DFT results

compound & space group & theory & result \\
\hline
FeCo6Pt & P4/mmm & DFT (PBEsol) & volume of the conventional unit cell (8 atoms) 90.16 Å³ \\
AgAl & R-3m & EAM (force field) & volume of the conventional unit cell (hexagonal axes, Z = 6) 200.6 Å³; volume per atom 16.72 Å³ \\
Mg5Ni2Fe5O7 & P4/mmm & DFT (r2SCAN) & volume of the conventional unit cell (19 atoms) 189.2 Å³; volume per atom 9.960 Å³ \\
ordered Pt4Sn0.5Ge0.5 & C2/m & DFT (PBEsol) & volume of the conventional unit cell (20 atoms) 335.6 Å³ \\
Ca2Ni2GaC & Immm & r2SCAN+rVV10 & volume of the conventional unit cell 211.2 Å³; number of formula units Z 2; volume per atom 17.60 Å³ \\
IrTeBr & Pmmn & r2SCAN+D3(BJ) & volume of the conventional unit cell (Z = 2) 152.2 Å³ \\
ScCu2GaO4 & P-3m1 & DFT (r2SCAN) & volume of the conventional unit cell 95.24 Å³; number of formula units Z 1; volume per atom 11.91 Å³ \\
Pd2Si3 & P63/mmc & hybrid DFT (HSE06) & volume of the conventional unit cell 156.0 Å³; number of formula units Z 2 \\
Ge3SiO8 & C2/m & PET-OMAD-S (machine-learned potential) & volume of the conventional unit cell 216.2 Å³; number of formula units Z 2 \\
Bi3Sb5O4S8 & Imm2 & rev-vdW-DF2 & volume of the conventional unit cell 830.1 Å³; number of formula units Z 2 \\
TiRhAl2 & P4/mmm & DFT (r2SCAN) & volume of the conventional unit cell 58.78 Å³; number of atoms in the cell 4 \\
NaLa3SiS7 & P63 & DFT (r2SCAN) & volume of the conventional unit cell (24 atoms) 553.0 Å³ \\
PbNbAsO6 & P312 & MACE-MPA-0 (machine-learned potential) & volume of the conventional unit cell (Z = 1) 129.1 Å³ \\
NiPt3Si8 & Pm-3m & MACE-MPA-0 (machine-learned potential) & volume of the conventional unit cell (12 atoms) 188.6 Å³ \\
V3Mo13 & Amm2 & DFT (r2SCAN) & volume of the conventional unit cell (Z = 2) 485.8 Å³ \\
InZr4N4 & I4/mmm & DFT (r2SCAN) & volume of the conventional unit cell (Z = 2) 271.8 Å³; volume per atom 15.10 Å³ \\